compound  symmetry  functional  T$_C$ without 4f moments [K]  molecular-field ordering temperature without the contribution of the 4f moments [K]  Curie-Weiss temperature Θ$_{CW}$ (4f moments not included) [K]  bandwidth of spin-wave excitations [meV]  quadratic spin-wave dispersion coefficient [meV Å²]  micromagnetic exchange stiffness [pJ/m]
TbCrO$_4$  I4$_1$22  r2SCAN+U  40  57  57  57  89  0.45